Compound & Symmetry & System & Functional & Remark & CBM effective mass [m₀] \\
\hline
Ce2SF4 & R-3m & - & r2SCAN+U & - & 46.00 \\
Ga$_5$P$_2$As$_2$Sb & I$\bar{4}$m2 & - & TASK & doubtful & 0.21 \\
CO$_2$-III & Cmce & at 4 GPa & rVV10 & - & 1.29 \\
ordered Cs0.5Rb0.5SbO2 & C2 & - & DFT (r2SCAN) & - & 1.20 \\
CsTcF5 & Imma & - & DFT (r2SCAN) & - & 1.20 \\
NiSnF$_6$·6H$_2$O & R$\bar{3}$ & - & r2SCAN+U+rVV10 & - & 0.73 \\
C8H6O4S2W & P-1 & at 1 GPa & optB86b-vdW & - & 2.99 \\
ordered Si$_{0.2}$Ge$_{0.8}$ & R$\bar{3}$m & at 1.5 GPa & DFT (r2SCAN) & doubtful & 0.28 \\
AlVO4 & C2/m & - & DFT (r2SCAN) & doubtful & 2.91 \\
C$_5$H$_{10}$N$_2$O$_7$P$_2$ & P$\bar{1}$ & - & r2SCAN+D3(BJ) & doubtful & 8.03 \\
Al$_2$STe$_2$ & Imm2 & - & DFT (r2SCAN) & doubtful & 0.37 \\
chalcopyrite MgGeAs$_2$ & - & at 2 GPa & AK13 & - & 0.24 \\